When RuAl(111) [Pm-3m] deposited on YNbO4(22-1) [C2/c] is calculated with r²SCAN+rVV10, the shortest distance across is 1.76 Å and the interface dipole is 0.0831 eV.
When BiInSeS2 (space group P21/m) is calculated with r²SCAN+rVV10, the quadrupole coupling size (In) is 309 MHz, the highest NQR line (In) is 51.5 MHz, the field gradient Vzz (Se) is -17.9 ×10²¹ V/m² and the field gradient's asymmetry (Se) is 0.79.
We ran r2SCAN on Ca2Zn16Al (space group R3m) and found that its interband ε2 (0.5 eV) is 153, its interband ε2 (0.75 eV) is 79, its interband ε2 (1 eV) is 43, its interband ε2 (1.25 eV) is 34, its interband ε2 (1.5 eV) is 35 and its interband ε2 (2 eV) is 36.
We ran r2SCAN on ordered Ba0.5Sr1.5Si (space group Pmc21, no. 26) (at 600 K) and found that its lattice thermal conductivity (a) is 0.62 W/(m K), its lattice thermal conductivity (b) is 0.59 W/(m K) and its lattice thermal conductivity (c) is 0.55 W/(m K).
When AcFeTcO6 (space group P312, no. 149) is calculated with r²SCAN+U shifted to the HSE06 gap, the refractive index at 589 nm (across c) is 2.17 and the refractive index at 589 nm (along c) is 2.56.
We ran r2SCAN on MnFeRuAs (space group F-43m, no. 216) and found that its formation energy is -0.06 eV per atom.
We ran r²SCAN+rVV10 on RbTlZnI4 (space group P21/m, no. 11) and found that its mean Bader charge (Rb) is 0.83 e, its mean Bader charge (Tl) is 0.65 e, its mean Bader charge (Zn) is 0.79 e and its mean Bader charge (I) is -0.57 e.
When RuNi2Cu3 (space group Pm, no. 6) (-1% biaxial strain in the (010) plane) is calculated with r2SCAN, the lattice constant a is 4.351 Å, the lattice constant b is 2.545 Å, the lattice constant c is 6.164 Å, the density is 9.956 g/cm³, the mean distance to the nearest neighbour is 2.468 Å and the shortest distance from Ni to its first shell of neighbours is 2.463 Å.